With r²SCAN, we obtain for Ni4BeAl [P4/mmm] a magnetic moment per formula unit of 0.00 μB.